First-principles data

Ca2Pd3Sn (space group R-3m) was studied in HSE06, where its computed energy gap equals 0.00 eV.
Within r²SCAN, AgAu2YZn2 (space group P-3m1) is found to have an elastic stiffness constant C11 of 178 GPa, an elastic stiffness constant C12 of 92.0 GPa, an elastic stiffness constant C13 of 74.9 GPa, an elastic stiffness constant C33 of 112 GPa, an elastic stiffness constant C44 of 29.8 GPa and an elastic stiffness constant C14 of -0.8 GPa.
Ca5P3 (space group Pnma) was studied in r2SCAN+rVV10 shifted to the HSE06 gap, where its refractive index na at 589 nm equals 2.82, its n (E ∥ b, λ = 589 nm) equals 3.25 and its nc(589 nm) equals 2.94.
NbS2Tl (space group P-6m2) was studied in r²SCAN, where its mean atomic volume equals 20.8 Å3/atom.
Within r2SCAN with HSE06 band edges, Ba on Cs's site in Cs4Mg3H10 (space group Cmce) (site 8f at 0 0.05 0.36, in equilibrium with the phases into which the crystal would decompose) (remark: further charges may be stable) is found to have an energy of defect formation with the Fermi level at the gap centre of -0.43 eV.
La2O6TiV (space group P2_1/c) was studied in r2SCAN+U, where its elastic stiffness constant C44 equals 87.7 GPa, its elastic stiffness constant C55 equals 81.4 GPa, its elastic stiffness constant C66 equals 95.3 GPa, its elastic stiffness constant C15 equals 2.5 GPa, its elastic stiffness constant C25 equals 6.8 GPa and its elastic stiffness constant C35 equals -9.8 GPa.
Nb7Au (space group P4/mmm) (at 4 GPa) was studied in r2SCAN+SOC, where its DOS near EF (about ±0.2 eV) equals 0.834 states/eV per atom.
The 189Os Mössbauer spectrum of La5Os2O12 (space group C2/m) was studied in r²SCAN, where its Os isomer shift relative to a ¹⁸⁹Ir source equals 0.45 mm/s.
Within r2SCAN+rVV10, ordered Mg0.2Cd0.8Te (space group R3m) is found to have a ΔE_hull of 1 meV per atom, a cohesive energy of 2.58 eV atom⁻¹, a crystallographic density Dx of 5.37 g/cm^3 and a ΔEf with SOC of -0.610 eV atom⁻¹.
Within r²SCAN, BiSbTa2Ti2 (space group I4mm) is found to have a crystallographic density Dx of 10.46 g/cm^3, an average nearest-neighbour interatomic distance of 2.807 Å, a lattice parameter a of 4.349 Å, a c of 13.23 Å and a mean distance between the tantalum site and the 5 closest atoms of 2.794 Å.
FN3S2SrZr3 (space group Amm2) was studied in HSE06, where its computed direct band gap equals 2.19 eV and its computed band gap including spin-orbit coupling equals 2.16 eV.
Within r²SCAN, MgO6Zn5 (space group C222) is found to have a mean atomic volume of 11.9 Å3/atom.